DFT (r2SCAN) run on orthorhombic Y4C2F (No. 74) (remark: metallic, and in good metals electrons carry most of the heat) finished: K/μ = 1.62, longitudinal speed of sound = 5.53 km/s, S-wave velocity VS = 3.22 km/s, mean acoustic wave velocity = 3.57 km/s, Debye temperature = 398 K, κ_min = 0.94 W m⁻¹ K⁻¹
DFT (r2SCAN) run on rhombohedral Sr2Pd6BP (No. 166) finished: energy width ΔE of the hyperbolic window = 0.00 eV, absorptive part ε2 of the interband dielectric function averaged from 800 to 2500 nm = 29
DFT (r2SCAN) run on Ta2Mn3Co (R-3m) finished: Fermi-level density of states g(EF) in the presence of SOC = 0.48 per eV per atom, cohesive energy with SOC = 5.01 eV per atom
DFT-PBEsol run on rhombohedral Cr3Ru4Zn (No. 166) finished: net magnetic moment μ = 0.48 μB per atom
DFT (r2SCAN) run on orthorhombic NbRh2 (No. 65) finished: elastic shear modulus = 107 GPa, Young's modulus = 283 GPa, Poisson's ratio σ = 0.32, theoretical density = 11.1 g cm⁻³, modulus of hydrostatic compression = 256 GPa, universal anisotropy index A^U = 0.51
r2SCAN+rVV10 run on amorphous Hf63Zr37 oxide (remark: a learned potential made the glass; this method failed its lab check; its conductivities tend to be low) finished: Allen–Feldman thermal conductivity κAF at T = 100 K = 0.433 W m⁻¹ K⁻¹, Allen–Feldman thermal conductivity κAF at T = 150 K = 0.611 W m⁻¹ K⁻¹, Allen–Feldman thermal conductivity κAF at T = 200 K = 0.745 W m⁻¹ K⁻¹, Allen–Feldman thermal conductivity κAF at T = 250 K = 0.841 W m⁻¹ K⁻¹, Allen–Feldman thermal conductivity κAF at T = 400 K = 0.995 W m⁻¹ K⁻¹, Allen–Feldman thermal conductivity κAF at T = 500 K = 1.04 W m⁻¹ K⁻¹
DFT (r2SCAN) run on Mg4CuZn (I422) finished: B0 = 56 GPa
MACE-MPA-0+D3(BJ) (machine-learned potential) run on monoclinic LuSbCl6 (No. 5) finished: cell volume per atom = 29.6 Å³/atom
DFT (r2SCAN) run on kesterite-type Cu2ZnGeS4 finished: specific heat c at T = 300 K = 0.463 J/g·K
DFT (r2SCAN) run on tetragonal CaPtZnGe2 (No. 119) finished: distance between nearest germanium atoms = 2.47 Å, nearest-neighbour Pt–Ge distance = 2.53 Å, nearest-neighbour Zn–Ge distance = 2.53 Å, nearest-neighbour Ca–Ge distance = 3.21 Å
DFT (r2SCAN) run on triclinic ZnGa7Al4 (No. 2) finished: electronic DOS at the Fermi energy = 0.36 per eV per atom
r2SCAN+rVV10 run on trigonal BiGaSe (No. 156) finished: imaginary part of the dielectric constant due to interband transitions at 0.5 eV = 0.00, imaginary part of the dielectric constant due to interband transitions at 0.75 eV = 0.00, imaginary part of the dielectric constant due to interband transitions at 1 eV = 0.00, imaginary part of the dielectric constant due to interband transitions at 1.25 eV = 0.18, imaginary part of the dielectric constant due to interband transitions at 1.5 eV = 0.40, imaginary part of the dielectric constant due to interband transitions at 2 eV = 2.1
DFT (r2SCAN) run on orthorhombic La2CoSi3 (No. 69) (remark: metallic, and in good metals electrons carry most of the heat) finished: K/μ = 1.41, longitudinal speed of sound = 5.64 km/s, S-wave velocity VS = 3.41 km/s, mean acoustic wave velocity = 3.77 km/s, Debye temperature = 405 K, κ_min = 0.90 W m⁻¹ K⁻¹
hybrid DFT (HSE06) run on Cd2SnGeP4 (I-4) finished: calculated bandgap energy = 1.40 eV
DFT (r2SCAN) run on tetragonal GdRu2Ge2 (No. 139) finished: imaginary part of the dielectric constant due to interband transitions at 0.5 eV = 27, imaginary part of the dielectric constant due to interband transitions at 0.75 eV = 25, imaginary part of the dielectric constant due to interband transitions at 1 eV = 18, imaginary part of the dielectric constant due to interband transitions at 1.25 eV = 12, imaginary part of the dielectric constant due to interband transitions at 1.5 eV = 12, imaginary part of the dielectric constant due to interband transitions at 2 eV = 16
r2SCAN with spin–orbit coupling run on monoclinic Mg2TiTa2N6 (No. 12), valence-band holes (remark: The undoped crystal's own electrons and holes change the coefficient by 10 μV/K or more up to 10¹⁸ per cm³ at 900 K, and the second set's often at heavier doping and lower temperature too. Those values hang on the gap, and on giving electrons and holes the same relaxation time. r2SCAN usually makes a gap too narrow. HSE06 gives these bands a gap of 1.65 eV) finished: maximum power factor per unit relaxation time (PF/τ) at 300 K = 23 ×10¹⁰ W/(m K² s), maximum power factor per unit relaxation time (PF/τ) at 600 K = 58 ×10¹⁰ W/(m K² s), maximum power factor per unit relaxation time (PF/τ) at 900 K = 90 ×10¹⁰ W/(m K² s)
DFT (r2SCAN) run on monoclinic Na2LiCeF8 (No. 10) finished: DOS effective mass md* of the conduction band = 34 m₀, effective DOS Nc (T = 300 K) = 5.1e+21 per cm³, energy distance to the next-lowest conduction band with the same spin orientation = 0.46 eV, effective mass (holes) = 29 m₀, hole DOS effective mass = 21 m₀, effective density of states at the valence band edge at 300 K = 2.3e+21 per cm³
DFT (r2SCAN) run on Ti2NiPd6 (Fmmm) finished: elastic stiffness C11 = 235 GPa, elastic stiffness C12 = 163 GPa, elastic stiffness C13 = 145 GPa, elastic stiffness C22 = 230 GPa, elastic stiffness C23 = 142 GPa, elastic stiffness C33 = 241 GPa
r2SCAN+rVV10 run on ErAuSn (110)/Ge (110) finished: work of separation = 1.99 J m-2, minimum distance across the interface d_min = 2.57 Å, interfacial dipole shift = -0.648 eV
PBEsol with spin–orbit coupling run on YPdSn (P-62m) finished: Tc assuming an effective Coulomb repulsion μ* of 0.10 = 0.00 K, Tc assuming an effective Coulomb repulsion μ* of 0.16 = 0.00 K
EAM (force field) run on orthorhombic Cu2Pt (No. 63) finished: cell volume per atom = 12.0 Å³/atom
diffusion Monte Carlo on cohesion (with LDA's fixed nodes) run on β-Sb2O3 finished: atomisation energy per atom calculated with diffusion QMC = 4.14 eV per atom; vs experiment: Sb2O3 (phase not stated): cohesive energy 4.14 eV per atom (heats of formation)
hybrid DFT (HSE06) run on BaRuZnP (P4/nmm) finished: calculated bandgap energy = 0.00 eV
DFT (r2SCAN) run on EuPdP (P63/mmc) finished: magnetic moment at the Eu site = 6.68 μ_B, magnetic moment at the Pd site = -0.06 μ_B, magnetic moment at the P site = -0.07 μ_B
r2SCAN+rVV10 run on N28Si72 glass (2.377 g/cc) (remark: a learned potential made the glass; this method failed its lab check; its conductivities tend to be low) finished: Allen–Feldman thermal conductivity κAF at T = 600 K = 0.881 W m⁻¹ K⁻¹
r2SCAN+rVV10 shifted to the HSE06 gap run on tetragonal BaYTe2F (No. 123) finished: calculated absorption edge offset above Eg = 0.59 eV, direct absorption onset at α = 10 μm⁻¹ = 2.66 eV, direct contribution to the absorption coefficient at 589 nm = 1.7 per μm, maximum theoretical PV efficiency for a 0.5-micrometer-thick absorber (direct absorption only) = 14.1 %
DD-RSH-CAM run on 4H-SiC, Ta replacing Si (Ta(Si)), Wyck. 2a, frac. coords. 0 0 0 (remark: further charges may be stable) finished: ZPL (h⁺ capture at q = 0) = 2.61 eV, relaxation energy E_rel (hole capture, initial charge 0) = 0.36 eV, average vibrational quantum for hole capture by a center of charge 0 = 82 meV, lower bound on the HR factor for hole capture at charge 0 = 4.4, classical hole capture barrier from the configuration coordinate diagram (initial charge 0) = 3.57 eV, photoluminescence peak energy for radiative recombination of a valence-band hole with the defect in charge state 0 = 2.26 eV
r2SCAN+rVV10 run on trigonal RbNaPaBr6 (No. 163) finished: occupied Br 4p band centre relative to the VBM = -3.30 eV
PBEsol+DMFT run on orthorhombic SrFe2OSe2 (No. 59), Ca replacing Sr (Ca(Sr)), 1 out of 4 (remark: not the ground state) finished: largest persistent d-electron local moment in the paramagnet = 3.791 μ_B, maximum instantaneous local moment of a d shell = 3.825 μ_B
hybrid DFT (HSE06) run on cubic BN, C replacing N complexed with C replacing B (C(N)–C(B)) finished: complex binding energy (energy released on pairing) for Fermi energy at the valence band edge = 0.85 eV, complex binding energy (energy released on pairing) for Fermi energy at mid-gap = 2.07 eV, complex binding energy (energy released on pairing) for Fermi energy at the conduction band edge = 0.77 eV, complex binding energy (energy released on pairing) for neutral defects = 6.34 eV
r2SCAN+rVV10 run on rhombohedral Y3BiS6 (No. 148), absolute temperature 300 K finished: cubic anharmonicity of the forces at classical thermal amplitudes as a percentage of the harmonic term = 18, 100 × τ_4ph⁻¹/τ_total⁻¹ for heat-carrying modes = 5, coherences' conductivity κC as a percentage of total lattice thermal conductivity = 9
DFT (r2SCAN) run on monoclinic MnCo2Pt8 (No. 12) (remark: metallic, and in good metals electrons carry most of the heat) finished: K/μ = 2.74, longitudinal speed of sound = 4.33 km/s, S-wave velocity VS = 2.15 km/s, mean acoustic wave velocity = 2.41 km/s, Debye temperature = 293 K, κ_min = 0.80 W m⁻¹ K⁻¹